Task: estimate the r²SCAN+rVV10 result for monoclinic NNiSe [P21/c, #14].
Answer: volume of the conventional unit cell (12 atoms) 207.7 Å³

Q: What does PBEsol give for M-yttrium tantalate [C2/c, #15]?
A: The volume of the conventional unit cell (24 atoms) is 289.8 Å³.